Calculated properties

Calculations on SrYAu2Ga2 in P-3m1 with DFT-r2SCAN yield a cell volume of 137.5 Å³ and a number of atoms in the cell of 6.
Calculations on Ca2IrPtN2 in #47 with PET-OMat-S (machine-learned potential) yield a cell volume V of 102.8 Å³ and a number of atoms in the cell of 6.
Calculations on Co3S4 in Fd-3m with DFT-PBEsol yield a unit cell volume of 765.9 Å³ and a number of atoms in the cell of 56.
With DFT-r2SCAN, we obtain for Sr5B3O9F in Cm a unit-cell volume (36 atoms) of 532.9 Å³.
Calculations on Cu2InFeSe4 in #121 with DFT-HSE06 yield a volume of the conventional unit cell of 373.8 Å³ and a number of formula units Z of 2.
Calculations on Zr4Nb3C3N5 in #8 with DFT-r2SCAN yield a unit-cell volume (30 atoms) of 373.5 Å³.
Calculations on Cs2Ge4O9 in #176 with DFT-r2SCAN yield a conventional cell volume (Z = 2) of 449.1 Å³.
Calculations on Ca4Mn4ScO11 in #1 with r2SCAN+U yield a cell volume (Z = 1) of 233.2 Å³.
Calculations on Pb2NbSnO6 in #123 with MACE-MPA-0 (machine-learned potential) yield a volume of the unit cell of 140.3 Å³, a number of atoms in the cell of 10 and a volume per atom of 14.03 Å³.
With DFT-r2SCAN, we obtain for MgAg2Al in #123 a unit cell volume of 67.32 Å³, a number of atoms in the cell of 4 and a volume per atom of 16.83 Å³.
Calculations on Pd2AgCu3 in #139 with BEEF-vdW yield a unit cell volume of 347.6 Å³ and a number of atoms in the cell of 24.
Calculations on Rb5Ti4O6F9 in P-3m1 with DFT-HSE06 yield a volume of the unit cell of 342.5 Å³, a number of atoms in the cell of 24 and a volume per atom of 14.27 Å³.
With DFT-r2SCAN, we obtain for GePdNi2Si2 in #99 a cell volume of 80.36 Å³ and a number of atoms in the cell of 6.
Calculations on In4As3Sb in #160 with DFT-PBEsol yield a conventional cell volume (hexagonal axes) of 714.2 Å³ and a number of formula units Z of 3.
Calculations on 27R-SiC in #160 with DFT-r2SCAN yield a volume of the conventional unit cell (hexagonal axes, Z = 27) of 557.5 Å³.
With r2SCAN+U, we obtain for Lu2Ni2O7 in #12 a conventional cell volume (22 atoms) of 301.6 Å³ and a volume per atom of 13.71 Å³.
With SevenNet-l3i5 (machine-learned potential), we obtain for SrPd2Al in #194 a unit cell volume (Z = 2) of 177.7 Å³.
With DFT-PBEsol, we obtain for TiZn3 in P63/mmc a unit cell volume of 113.3 Å³ and a number of formula units Z of 2.
Calculations on Al5InGa6O18 in #1 with DFT-r2SCAN yield a cell volume V (30 atoms) of 397.4 Å³ and a volume per atom of 13.25 Å³.
With PET-OMAD-S+D3(BJ) (machine-learned potential), we obtain for stibnite Sb2S3 in #62 a unit-cell volume of 435.3 Å³ and a number of atoms in the cell of 20.
Calculations on ordered InAl0.75Ga0.25O3 in #146 with DFT-PBE yield a unit cell volume (hexagonal axes) of 646.7 Å³, a number of atoms in the cell of 60 and a volume per atom of 10.78 Å³.
With DFT-PBEsol, we obtain for Ba3Hf2O7 in #139 a volume of the unit cell (Z = 2) of 370.7 Å³.
With PET-OMat-S (machine-learned potential), we obtain for CdTiN2 in R-3m a unit-cell volume (hexagonal axes, Z = 3) of 139.0 Å³.
Calculations on Sn2GeC in #25 with DFT-PBE yield a unit cell volume (Z = 1) of 88.15 Å³.